Y8SiP3Te4 [R-3m] by r2SCAN+rVV10 → energy above the ground-state hull 7 meV/atom, energy of cohesion 5.47 eV per atom, DOS at the Fermi level 0.34 per eV per atom, unenhanced Sommerfeld coefficient γ 12.8 mJ/(mol K²), mass density 5.35 g cm⁻³, ΔE_f with SOC -1.699 eV per atom